At the r2SCAN+rVV10 level, K4Pa3PuTe8 (R-3m) shows an E_form of -1.24 eV per atom.

At the DSH level, rhombohedral potassium silver antimonide (K3Ag3Sb2) (No. 166) shows a calculated band gap Eg of 2.02 eV.

At the r2SCAN level, tetragonal intermetallic Ca2CoIr3Ga4 (No. 115) shows a Ca-3d N(EF) per eV per Ca atom of 0.24, a Co-3d N(EF) per eV per Co atom of 0.86, an Ir-5d N(EF) per eV per Ir atom of 0.43, a Ga-4s N(EF) per eV per Ga atom of 0.056 and a Ga-4p N(EF) per eV per Ga atom of 0.37.

According to r2SCAN, orthorhombic intermetallic CaYPt2In4 (No. 38) has a hyperbolic bandwidth of 0.00 eV and an average imaginary part of the interband relative permittivity (800–2500 nm) of 28.

According to r2SCAN+rVV10, amorphous Ge22Sb5Te49Se24 (remark: a learned potential made the glass) has a vibrational specific heat (harmonic, T = 500 K) of 0.238 J/(g K) and a vibrational specific heat (harmonic, T = 600 K) of 0.239 J/(g K).

At the r2SCAN+rVV10 level, monoclinic Bi2OS2(100) surface (No. 12) (top layer S, then Bi, from the bulk band edges) shows a CBM depth below vacuum of 3.80 eV.

According to r2SCAN, trigonal Hf4Bi2SbAs (No. 164) has a reflectance (λ = 450 nm) of 49 %, a reflectance (λ = 550 nm) of 44 %, a reflectance (λ = 633 nm) of 47 % and a reflectance (λ = 650 nm) of 48 %.

At the r2SCAN+rVV10 level, aurivilliusite (Hg2OI) shows a convex hull distance ΔE_hull of 0.0 meV/atom, an E_coh per atom of 1.82 eV per atom, a density of 8.98 g/cm^3 and a ΔEf with SOC of -0.368 eV per atom.

According to PBEsol, tetragonal intermetallic ZrTi2Ru (No. 99) has a ⟨ρλ⟩ (orientational average) of 8.530 10⁻¹⁶ Ω m², an ab-plane ρ × λ of 7.282 10⁻¹⁶ Ω m², a ρλ product along [001] of 12.98 10⁻¹⁶ Ω m², a νH of 0.318, a polycrystalline longitudinal sound velocity of 5.594 km s⁻¹ and an aggregate shear-wave velocity VS of 2.891 km s⁻¹.

According to r2SCAN+rVV10, trigonal indium gallium thorium chloride (InGaThCl6) (No. 163) has an absolute value of eQV_zz/h at the gallium nucleus of 3.08 MHz, a highest Ga NQR frequency of 1.54 MHz, an EFG Vzz (Th) of 8.97 ×10²¹ V/m², an EFG asymmetry parameter η at the Th site of 0.00, an absolute value of eQV_zz/h at the thorium nucleus of 675 MHz and a highest Th NQR frequency of 202 MHz.

At the PBEsol level, orthorhombic intermetallic WPt (No. 51) shows an E_form of -0.27 eV per atom.

According to r2SCAN, tetragonal actinium niobium oxide (AcNb4O6) (No. 123) has a modulus of rigidity of 121 GPa and an elastic modulus (E) of 307 GPa.

According to r2SCAN, rhombohedral barium platinum sulfide (Ba6Pt2S) (No. 148) has an E_form of -0.94 eV per atom.

According to HSE06, wurtzite InP(21-30) surface (top layer InP, then InP, from the bulk band edges) has a surface ionization potential (IP) of 5.51 eV. Experiment gives InP (F-43m) a surface ionisation energy of 5.75 eV.

According to HSE06+BSE, SrBr2 (P42/mnm) has a n at 589 nm including e–h interaction of 1.886.

According to r2SCAN+rVV10, Tl2SbCl3F2 (P-1) has an average volume of thallium atoms by Bader partitioning of 29.4 Å3, an average volume of antimony atoms by Bader partitioning of 17.9 Å3, an average volume of chlorine atoms by Bader partitioning of 29.4 Å3 and an average volume of fluorine atoms by Bader partitioning of 15.4 Å3.